DFT results

Ga6As5Sb (P-4m2) was studied in PET-OMat-S (machine-learned potential), where its unit cell volume (12 atoms) equals 297.9 Å³. GaAl2P3 (Cc, No. 9) was studied in r2SCAN, where its unit cell volume (Z = 4) equals 491.3 Å³ and its volume per atom equals 20.47 Å³. Within r2SCAN, HfTa2C3 (Immm, No. 71) is found to have a unit cell volume of 138.0 Å³, a number of formula units Z of 2 and a volume per atom of 11.50 Å³. Ba3ZnAlSn2 (Imm2) was studied in PBEsol, where its unit cell volume (Z = 2) equals 477.0 Å³. Within MACE-MPA-0+D3(BJ) (machine-learned potential), Cs2HfCl6 (Fm-3m) is found to have a unit cell volume of 1141 Å³ and a number of formula units Z of 4. LaOBr (I4/mmm) was studied in r2SCAN, where its unit cell volume (12 atoms) equals 332.3 Å³ and its volume per atom equals 27.69 Å³. Within r2SCAN, Pd12Cu6Sb (R-3, No. 148) is found to have a unit cell volume (hexagonal axes, Z = 3) of 809.4 Å³. Sc5MgCo4 (P4/mmm) was studied in r2SCAN, where its unit cell volume (Z = 1) equals 172.0 Å³. elpasolite cesium lithium lanthanum chloride was studied in r2SCAN, where its unit cell volume (40 atoms) equals 1234 Å³. Within r2SCAN, NiCu3Ga2 (P-3m1, No. 164) is found to have a unit cell volume (6 atoms) of 75.38 Å³. Zr2Ir3Ga (P63/mmc, No. 194) was studied in r2SCAN, where its unit cell volume (12 atoms) equals 199.2 Å³. Within r2SCAN, HfS2 (P42/nmc) is found to have a unit cell volume (6 atoms) of 122.8 Å³.